Computed values

We ran DFT-r2SCAN on Sc2Ge2O7 in No. 227 (remark: has imaginary modes) and found that its most imaginary phonon frequency is -23 cm-1 and its highest phonon frequency is 871 cm-1.
When Sr2BiIrO6 in No. 14 is calculated with DFT-r2SCAN (remark: has imaginary modes), the most imaginary phonon frequency is -90 cm-1.
When Ag2ZrF6 in P42/mnm is calculated with DFT-r2SCAN (remark: has imaginary modes), the most imaginary phonon frequency is -26 cm-1 and the highest phonon frequency is 577 cm-1.
When La5O4F7 in No. 5 is calculated with DFT-r2SCAN (remark: has imaginary modes), the most imaginary phonon frequency is -42 cm-1, the highest phonon frequency is 532 cm-1 and the highest longitudinal phonon frequency at gamma is 532 cm-1.
When CaMnF6 in No. 12 is calculated with r²SCAN+U (remark: has imaginary modes), the most imaginary phonon frequency is -38 cm-1, the highest phonon frequency is 710 cm-1 and the highest longitudinal phonon frequency at gamma is 707 cm-1.
We ran DFT-r2SCAN on Sr3Ag2Sc2O5S2 in No. 139 (remark: has imaginary modes) and found that its most imaginary phonon frequency is -65 cm-1, its highest phonon frequency is 813 cm-1 and its highest longitudinal phonon frequency at gamma is 813 cm-1.
When BaTeSe in Imm2 is calculated with r²SCAN+rVV10 (remark: has imaginary modes), the most imaginary phonon frequency is -41 cm-1 and the highest phonon frequency is 184 cm-1.
We ran r²SCAN+U on Sr2MnNbO6 in No. 139 (remark: has imaginary modes) and found that its most imaginary phonon frequency is -126 cm-1 and its highest phonon frequency is 851 cm-1.
When CrVW2O8 in No. 65 is calculated with r²SCAN+U (remark: has imaginary modes), the most imaginary phonon frequency is -443 cm-1 and the highest phonon frequency is 825 cm-1.
When skutterudite NdOs4Sb12 is calculated with DFT-r2SCAN (remark: has imaginary modes), the most imaginary phonon frequency is -23 cm-1 and the highest phonon frequency is 221 cm-1.
When CaSnVF6 in No. 163 is calculated with r²SCAN+U (remark: has imaginary modes), the most imaginary phonon frequency is -63 cm-1, the highest phonon frequency is 474 cm-1 and the highest longitudinal phonon frequency at gamma is 474 cm-1.
We ran DFT-r2SCAN on Ag3In(PO4)2 in No. 12 (remark: has imaginary modes) and found that its most imaginary phonon frequency is -74 cm-1, its highest phonon frequency is 1148 cm-1 and its highest longitudinal phonon frequency at gamma is 1148 cm-1.
We ran DFT-r2SCAN on La6CrO12 in No. 148 (remark: has imaginary modes) and found that its most imaginary phonon frequency is -78 cm-1 and its highest phonon frequency is 651 cm-1.
When Sb(TeO3)Cl in No. 62 is calculated with r²SCAN+rVV10 (remark: has imaginary modes), the most imaginary phonon frequency is -50 cm-1, the highest phonon frequency is 809 cm-1 and the highest longitudinal phonon frequency at gamma is 809 cm-1.
We ran DFT-r2SCAN on RbSrPO4 in No. 62 (remark: has imaginary modes) and found that its most imaginary phonon frequency is -53 cm-1, its highest phonon frequency is 1092 cm-1 and its highest longitudinal phonon frequency at gamma is 1092 cm-1.
We ran r²SCAN+rVV10 on Ba8Bi4OF2 in I4/mmm (remark: has imaginary modes) and found that its most imaginary phonon frequency is -84 cm-1, its highest phonon frequency is 362 cm-1 and its highest longitudinal phonon frequency at gamma is 281 cm-1.
When Ba3SrSn4O12 in Pmmm is calculated with DFT-r2SCAN (remark: has imaginary modes), the most imaginary phonon frequency is -86 cm-1 and the highest phonon frequency is 782 cm-1.
When Tl-1212 TlBa2YCu2O7 is calculated with DFT-r2SCAN (remark: has imaginary modes), the most imaginary phonon frequency is -141 cm-1, the highest phonon frequency is 632 cm-1 and the highest longitudinal phonon frequency at gamma is 631 cm-1.
When Ca2LaTaO6 in C2/m is calculated with DFT-r2SCAN (remark: has imaginary modes), the most imaginary phonon frequency is -120 cm-1 and the highest phonon frequency is 779 cm-1.
When HgSnSe in No. 67 is calculated with r²SCAN+rVV10 (remark: has imaginary modes), the most imaginary phonon frequency is -50 cm-1 and the highest phonon frequency is 158 cm-1.
We ran r²SCAN+U on SrNiPdO4 in Imma (remark: has imaginary modes) and found that its most imaginary phonon frequency is -86 cm-1, its highest phonon frequency is 662 cm-1 and its highest longitudinal phonon frequency at gamma is 662 cm-1.
When Cu2VO3(PO4) in No. 8 is calculated with DFT-r2SCAN (remark: has imaginary modes), the most imaginary phonon frequency is -49 cm-1, the highest phonon frequency is 1150 cm-1 and the highest longitudinal phonon frequency at gamma is 1150 cm-1.
We ran r²SCAN+rVV10 on SnNbF7 in No. 11 (remark: has imaginary modes) and found that its most imaginary phonon frequency is -44 cm-1, its highest phonon frequency is 712 cm-1 and its highest longitudinal phonon frequency at gamma is 712 cm-1.
We ran r²SCAN+U on SrSnVF6 in No. 163 (remark: has imaginary modes) and found that its most imaginary phonon frequency is -102 cm-1, its highest phonon frequency is 452 cm-1 and its highest longitudinal phonon frequency at gamma is 452 cm-1.